{"formula": "rhombohedral Li2B", "sg": "R-3m, rhombohedral", "xc": "PET-OMAD-S (machine-learned potential)", "unit cell volume (hexagonal axes, Z = 6) [Å³]": 253.1}
{"formula": "Zn(OH)2·3H2O", "sg": "C2", "xc": "r2SCAN+rVV10", "cell volume [Å³]": 394.8, "number of formula units Z": 4}
{"formula": "orthorhombic Bi2MnAlO6", "sg": "Amm2, orthorhombic", "xc": "CHGNet 0.3.0 (machine-learned potential)", "unit cell volume [Å³]": 249.5, "number of formula units Z": 2}
{"formula": "hexagonal Sr3BPO3", "sg": "P63/mmc, hexagonal", "xc": "DFT-PBE", "volume of the unit cell [Å³]": 315.7, "number of atoms in the cell": 16}
{"formula": "orthorhombic AuInSe2", "sg": "Fmm2, orthorhombic", "xc": "DFT-PBEsol", "volume of the unit cell [Å³]": 888.1, "number of atoms in the cell": 32}
{"formula": "tetragonal RhAgZn2", "sg": "P4/mmm, tetragonal", "xc": "DFT-r2SCAN", "unit cell volume [Å³]": 56.88, "number of formula units Z": 1}
{"formula": "cubic AgAu3In4Sn4", "sg": "P-43m, cubic", "xc": "DFT-PBEsol", "cell volume [Å³]": 289.3, "number of atoms in the cell": 12}
{"formula": "monoclinic Sr6Pb12(OH)4S15I2", "sg": "C2/m, monoclinic", "xc": "vdW-DF3-opt2", "volume of the unit cell [Å³]": 2146, "number of atoms in the cell": 86}
{"formula": "Cs2KYF6", "sg": "Fm-3m", "xc": "DFT-HSE06", "unit cell volume [Å³]": 863.2, "number of formula units Z": 4}
{"formula": "monoclinic RhCu4Al5", "sg": "C2/m, monoclinic", "xc": "HISS", "conventional cell volume (Z = 2) [Å³]": 279.9}
{"formula": "tetragonal BaAuZnSb2", "sg": "I-4m2, tetragonal", "xc": "r2SCAN+rVV10", "unit-cell volume [Å³]": 268.5, "number of atoms in the cell": 10, "volume per atom [Å³]": 26.85}
{"formula": "trigonal Rh2AlSi2", "sg": "P-3m1, trigonal", "xc": "DFT-r2SCAN", "volume of the unit cell [Å³]": 71.80, "number of formula units Z": 1}